DFT results

At the HSEsol level, Ba$_{4}$SrH$_{4}$(CN$_{2}$)$_{3}$ [P4/mbm, no. 127] shows a volume of the unit cell (36 atoms) of 595.8 Å³.

According to r²SCAN+rVV10, Ag$_{8}$RuSb$_{7}$S$_{8}$ [P1, no. 1] has a volume of the unit cell (24 atoms) of 599.3 Å³.

According to Stillinger-Weber (force field), Hg4Se3S [Amm2] has a conventional cell volume of 470.5 Å³, a number of formula units Z of 2 and a volume per atom of 29.40 Å³.

At the rSCAN level, GeZrO$_{3}$ [R3m, no. 160] shows a volume of the conventional unit cell (hexagonal axes, 15 atoms) of 212.9 Å³.